Simulation summary

F6PbRa2 [I4/mmm] was studied in r2SCAN+rVV10, where its magnetic moment per atom equals 0.0 μB per atom.
S3Sb2 [I-43d] was studied in r2SCAN, where its magnetic moment per atom equals 0.0 μB per atom.
MnNb2S4 [C2] was studied in r2SCAN+rVV10, where its magnetic moment per atom equals 0.5 μB per atom.
Within r2SCAN, Ba2F2O2 [I4/mmm] is found to have a magnetic moment per atom of 0.0 μB per atom.
LuOCl [R-3m] was studied in HSE06, where its magnetic moment per atom equals 0.0 μB per atom.
NbSb2 [C2/m] was studied in r2SCAN, where its magnetic moment per atom equals 0.0 μB per atom.
Within r2SCAN, Ag2I2SnTe [R3m] is found to have a magnetic moment per atom of 0.0 μB per atom.
ZrTi4C5 [R-3m] was studied in r2SCAN, where its magnetic moment per atom equals 0.0 μB per atom.